compound; space group; functional; isotropic shear modulus μ (Hill approximation) [GPa]; VRH Young's modulus [GPa]; C11 [GPa]; C12 [GPa]; C13 [GPa]; C33 [GPa]
BaCdIn3; I4mm, No. 107; PET-OMAD-S (machine-learned potential); 19.12; 49.39; 57.73; 24.89; 30.18; 73.15
Mn2Zr2CGe2; I4/mmm, No. 139; SevenNet-l3i5 (machine-learned potential); 44.72; 117.5; 152.2; 57.79; 85.42; 211.4